Calculated properties

compound; symmetry; theory; remark; result
Cd2Si2SbAs3; C2; r²SCAN+rVV10; -; unit cell volume (16 atoms) 402.2 Å³
LiMg3Ba4; P4/mmm; AM05; -; "unit cell volume 323.3 Å³; number of formula units Z 1; volume per atom 40.41 Å³"
Sn6Se5; C2/m; GGA-PBEsol; -; unit cell volume (22 atoms) 569.5 Å³
CuSbF6; R-3; SevenNet-0 (machine-learned potential); -; "unit cell volume (hexagonal axes) 358.9 Å³; number of formula units Z 3"
Rh2NiCr; P4/mmm; r²SCAN; doubtful; unit cell volume (4 atoms) 51.64 Å³
Mo4Nb2V; R3m; GGA-PBEsol; -; "unit cell volume (hexagonal axes, 21 atoms) 335.9 Å³; volume per atom 16.00 Å³"
V7B10P2; P-6m2; GGA-PBE; -; "unit cell volume (Z = 1) 169.3 Å³; volume per atom 8.910 Å³"
EuMgNi2Ge2; P-3m1; r²SCAN; -; unit cell volume (Z = 1) 104.4 Å³
Ni6CoV2; Fmmm; r²SCAN; -; "unit cell volume 393.8 Å³; number of formula units Z 4"
L12 Au3Pt; -; HSE06; -; "unit cell volume (4 atoms) 67.62 Å³; volume per atom 16.91 Å³"
Al2MnNiO6; R3; HSE06; -; unit cell volume (hexagonal axes, 30 atoms) 267.0 Å³
Na2O2; P-62m; r²SCAN; -; unit cell volume (12 atoms) 145.6 Å³
AlB5N6; P-62m; rev-vdW-DF2; -; "unit cell volume 114.2 Å³; number of formula units Z 1"
B2 YIr; Pm-3m; LDA; -; unit cell volume (Z = 1) 37.85 Å³
Rh5Y2P2; P4/mmm; GGA-PBEsol; -; unit cell volume (9 atoms) 141.1 Å³
Sn4S3Se; R-3m; GGA-PBEsol; -; "unit cell volume (hexagonal axes) 583.8 Å³; number of formula units Z 3"
Cu7Co; P2/m; EAM (force field); -; "unit cell volume 93.89 Å³; number of formula units Z 1"
TaW2; Fmmm; GGA-PBEsol; -; "unit cell volume (Z = 4) 194.4 Å³; volume per atom 16.20 Å³"
Y3Cu3Ga; C2/m; r²SCAN; -; unit cell volume (Z = 4) 578.2 Å³
LiKS; P4/nmm; r²SCAN; -; "unit cell volume 129.1 Å³; number of atoms in the cell 6"
Ga2BaSe2Te2; Cccm; GGA-PBEsol; -; "unit cell volume 878.8 Å³; number of atoms in the cell 28; volume per atom 31.39 Å³"
Sn4Pd15Y; P4/mmm; r²SCAN; -; unit cell volume (20 atoms) 325.0 Å³
CuPt-ordered InGaAs2; R3m; GGA-PBE; -; "unit cell volume (hexagonal axes) 326.3 Å³; number of formula units Z 3; volume per atom 27.20 Å³"
Ni4Pt4CoFe; P4mm; HSE12s; -; unit cell volume (10 atoms) 136.8 Å³